crystal	space group	functional	result
In1 Zr3	I4/mmm, No. 139	r²SCAN	energy above hull 23 meV/atom; cohesive energy 5.14 eV/atom; states at Fermi level 0.85 per eV per atom; unenhanced Sommerfeld coefficient 8.04 mJ/(mol K²); density 7.16 g/cm³
Ba3YZn4	P4/mmm	r²SCAN	energy above hull 86 meV/atom; cohesive energy 2.21 eV/atom; states at Fermi level 0.62 per eV per atom; unenhanced Sommerfeld coefficient 11.68 mJ/(mol K²); density 5.20 g/cm³
La3 Pt2	R-3m, No. 166	r²SCAN+rVV10	energy above hull 93 meV/atom; cohesive energy 5.92 eV/atom; states at Fermi level 0.88 per eV per atom; unenhanced Sommerfeld coefficient 10.35 mJ/(mol K²); density 8.51 g/cm³; formation energy with spin-orbit coupling -0.898 eV/atom
Au6 Ge2 Si1 Sr3	P-3m1, No. 164	r²SCAN	energy above hull 106 meV/atom; cohesive energy 3.74 eV/atom; states at Fermi level 0.36 per eV per atom; unenhanced Sommerfeld coefficient 10.2 mJ/(mol K²); density 9.02 g/cm³; formation energy with spin-orbit coupling -0.544 eV/atom
Y2Pt4CuGe3	P-4m2	r²SCAN	energy above hull 20 meV/atom; cohesive energy 5.54 eV/atom; states at Fermi level 0.47 per eV per atom; unenhanced Sommerfeld coefficient 11.1 mJ/(mol K²); density 11.38 g/cm³; formation energy with spin-orbit coupling -0.878 eV/atom
Ca3 Sb4	Fdd2, No. 43	r²SCAN+rVV10	energy above hull 29 meV/atom; cohesive energy 3.45 eV/atom; states at Fermi level 0.23 per eV per atom; unenhanced Sommerfeld coefficient 3.85 mJ/(mol K²); density 4.87 g/cm³; formation energy with spin-orbit coupling -0.909 eV/atom
Ag2 Ca4 Rh1	R-3m, No. 166	r²SCAN	energy above hull 73 meV/atom; cohesive energy 3.04 eV/atom; states at Fermi level 0.46 per eV per atom; unenhanced Sommerfeld coefficient 7.49 mJ/(mol K²); density 4.29 g/cm³
Mg1 Pd2 Zn2	C2/m, No. 12	r²SCAN	energy above hull 54 meV/atom; cohesive energy 3.09 eV/atom; states at Fermi level 0.23 per eV per atom; unenhanced Sommerfeld coefficient 2.65 mJ/(mol K²); density 8.29 g/cm³
ordered RhGa0.2Al0.8	P4/mmm, No. 123	r²SCAN	energy above hull 0.0 meV/atom; cohesive energy 5.52 eV/atom; states at Fermi level 0.21 per eV per atom; unenhanced Sommerfeld coefficient 1.00 mJ/(mol K²); density 8.67 g/cm³
InVO2	C2/m	r²SCAN+U	energy above hull 47 meV/atom; states at Fermi level 0.06 per eV per atom; unenhanced Sommerfeld coefficient 0.52 mJ/(mol K²); density 6.32 g/cm³
Co4 Sc5 Zr1	P4/mmm, No. 123	r²SCAN	energy above hull 35 meV/atom; cohesive energy 4.70 eV/atom; states at Fermi level 0.49 per eV per atom; unenhanced Sommerfeld coefficient 11.6 mJ/(mol K²); density 5.33 g/cm³
H1 N1 Ti2	P3m1, No. 156	r²SCAN	energy above hull 0.0 meV/atom; cohesive energy 5.43 eV/atom; states at Fermi level 0.25 per eV per atom; unenhanced Sommerfeld coefficient 2.40 mJ/(mol K²); density 4.78 g/cm³